crystal & space group & theory & result \\
\hline
Ba3Sr3Bi2SbCl3 & Cm & PBEsol & conventional cell volume (24 atoms) 871.1 Å³ \\
yttrium scandium germanide (YScGe) & I4/mmm & r2SCAN & conventional cell volume (Z = 4) 279.1 Å³ \\
strontium aluminum tantalate (Sr₂AlTaO₆) & R3̄ & SevenNet-l3i5 (machine-learned potential) & conventional cell volume (hexagonal axes, Z = 3) 364.6 Å³ \\
SnGeSi & P3m1 & PBE & conventional cell volume (Z = 2) 160.4 Å³ \\
CoAlCrBSe6 & C2/m & r²SCAN+rVV10 & conventional cell volume (40 atoms) 760.8 Å³ \\
RbBrF6 & R-3m & TM & conventional cell volume (hexagonal axes) 375.4 Å³; number of formula units Z 3 \\
SrZnOSe & P6₃mc & r²SCAN+rVV10 & conventional cell volume 162.8 Å³; number of formula units Z 2 \\
RbAg2Au3 & Cmmm & r2SCAN & conventional cell volume (Z = 2) 267.6 Å³ \\
PbZn₅STe₅ & P3m1 & LDA & conventional cell volume (12 atoms) 331.5 Å³ \\
Cs₂BrI & P4/mmm & PET-OMAD-S (machine-learned potential) & conventional cell volume 205.5 Å³; number of formula units Z 1 \\
Ba₅(O₂)₄(OH)₂ & P1 & r2SCAN & conventional cell volume (Z = 1) 265.9 Å³ \\
lithium aluminum telluride (LiAlTe₂) & Pmc2₁ & r²SCAN+D4 & conventional cell volume (Z = 2) 237.3 Å³ \\